triclinic Pb₂(BO₃)F (P1, #1) by r2SCAN → static εr 24
trigonal ordered Ga₀.₅Al₀.₅N (P3m1, #156) by PBEsol → static εr 9
Ce3HfO8 (Pm-3m) by PBE → static εr 43
beta-Zr₂N₂S by PBEsol → static εr 22
B2 RbCl, ε_[110] = +2.4%, uniaxial by PBEsol → static εr 8; vs measured: unstrained RbCl (Fm-3m): static permittivity 5.1
orthorhombic BeThB₂O₆ (Pca2₁, #29) by r2SCAN → static εr 24
Sn3SiC4 (P-43m) by PBEsol → static εr 13
monoclinic ScBiPo₃ (C2/m, #12) by r2SCAN+rVV10 → static εr 33
GaAlP2 (P2/m) by PBEsol (remark: doubtful) → static εr 14
BaO (Fm-3m), on the lattice of SrO by PBE (remark: doubtful) → static εr 35; vs measured: unstrained BaO (rocksalt, Fm-3m): static permittivity 34
orthorhombic BaBiAuO₂ (Cmcm, #63) by r2SCAN → static εr 14
tetragonal Ba₂CuScO₄ (P4/mmm, #123) by r2SCAN → static εr 18
calcite-type AlBO3 (R-3c), -1.5% biaxial strain in the (0001) plane by PBEsol → static εr 8
trigonal K₂HfF₆ (P3̄, #147) by r2SCAN+rVV10 → static εr 7
trigonal ordered Rb₀.₅Li₀.₅Cl (P3₁21, #152) by r2SCAN → static εr 5
trigonal ordered Mg₀.₅Zn₀.₅Se (P3m1, #156) by PBEsol → static εr 9